Sc2Pd3Pt3 (Pmmm, orthorhombic) by r2SCAN => shear modulus 76.7 GPa, Young's modulus 202 GPa, Poisson ratio 0.32, density 13.1 g/cm³, hydrostatic bulk modulus 187 GPa, universal anisotropy index 0.63
Na2Nb2(P2O7)3 (P63/m, hexagonal) by r2SCAN => volume 15 Å³ per atom
MgZn3O4 (Cm), Mg vacancy by r²SCAN with HSE06 band edges (remark: further charges may be stable) => emission width at 300 K (electron capture at charge -1) 0.52 eV
ZrSi2O6 (P-31m) by PBEsol => elastic constant C13 159.4 GPa, elastic constant C33 384.3 GPa, elastic constant C44 156.0 GPa, Poisson's ratio (Hill average) 0.265, longitudinal speed of sound in a polycrystal 9.710 km/s, transverse speed of sound in a polycrystal 5.492 km/s
monoclinic hafnium(IV) oxide, diffusion of interstitial Br, +1 charge state by r2SCAN => migration barrier (within the (1 0 0) plane) 1.71 eV, upper bound on the migration barrier (in all three dimensions) 2.17 eV
Sr2NiAuSn4 (Amm2) by r2SCAN => absorption of a small sphere in water (400 to 700 nm) 16 μm²/μm³, absorption of a small sphere in water (700 to 1350 nm) 8.4 μm²/μm³
BaAuSeF (Cmme, orthorhombic) by r2SCAN => strongest infrared line 195 cm-1, strongest infrared line's intensity 218 km/mol, total infrared intensity 806 km/mol, highest polar longitudinal frequency 318 cm-1
Sr4Cu2O7 (P21/c, monoclinic) by r²SCAN with spin–orbit coupling (remark: The undoped crystal's own electrons and holes change the coefficient by 10 μV/K or more up to 10¹⁹ per cm³ at 900 K, and the second set's often at heavier doping and lower temperature too. Those values hang on the gap, and on giving electrons and holes the same relaxation time. r2SCAN usually makes a gap too narrow) => undoped conductivity over relaxation time (second, 600 K) 0.00022 ×10¹⁸ per Ω m s, undoped conductivity over relaxation time (second, 900 K) 0.0090 ×10¹⁸ per Ω m s, undoped conductivity over relaxation time (third, 600 K) 0.00015 ×10¹⁸ per Ω m s, undoped conductivity over relaxation time (third, 900 K) 0.0065 ×10¹⁸ per Ω m s
CaCo2B2 (I4/mmm, tetragonal) by r2SCAN => states at the Fermi level 0.16 per eV per atom
Zr5Fe4Co (P4/mmm, tetragonal) by r2SCAN => largest spin moment within a sphere 1.45 μB
Ti3Nb2Al2C3 (R3m) by r2SCAN => lattice constant a 3.081 Å, lattice constant c 48.87 Å
Li4Sr3Ge2N6 (C2/m, monoclinic), evaluated at temperature T = 300 K by r2SCAN => cubic forces at classical thermal displacements percent of harmonic 18, four phonon percent of heat carrying phonons scattering 11, tunnelling percent of conductivity 15